DFT results

orthorhombic GaAl3N4 (Amm2, No. 38), +2% [100] uniaxial strain, lateral dimensions fixed by r²SCAN-L → strain energy per atom 5.036 meV per atom, stress along the uniaxial loading direction (positive for tension) 7.836 GPa
orthorhombic Mg3V2O8 (Cmce, No. 64), biaxially strained by +1% in the (001) plane, cell otherwise fixed by r²SCAN → strain energy per atom 1.894 meV per atom, average in-plane normal stress (+ tensile, − compressive) 2.698 GPa
CN (Pnnm), -0.5% uniaxial strain along [010] by optB88-vdW → strain energy per atom 0.256 meV per atom, stress along the uniaxial loading direction (positive for tension) -2.283 GPa
hexagonal HfFe6Ge6 (P6/mmm, No. 191), ε_biax = -1.6% in the (10-10) plane by PET-OMat-S (machine-learned potential) → strain energy per atom 5.227 meV per atom, average in-plane normal stress (+ tensile, − compressive) -3.843 GPa
2H-WSe2 (P63/mmc, No. 194), +4.5% shear deformation between [1-100] and [11-20] by LDA → strain energy per atom 10.46 meV per atom, shear stress σs 3.781 GPa
orthorhombic Bi2TeO6 (Cmce, No. 64), ε_biax = -3% in the (100) plane by GAM → strain energy per atom 19.17 meV per atom, average in-plane normal stress (+ tensile, − compressive) -7.091 GPa
trigonal InAl5As3Sb3 (P3m1, No. 156), biaxially strained by -1.5% in the (11-20) plane, cell otherwise fixed by LDA → strain energy per atom 5.655 meV per atom, average in-plane normal stress (+ tensile, − compressive) -2.381 GPa
orthorhombic Sc2FeRuIn2 (Amm2, No. 38), [100] axis strained uniaxially by +1.2% by r²SCAN → strain energy per atom 1.300 meV per atom, stress along the uniaxial loading direction (positive for tension) 1.964 GPa